Simulation summary

Calculations on hexagonal Co2Fe3Y (P6/mmm) with r2SCAN with spin–orbit coupling yield a spin magnetization of 1.45 T.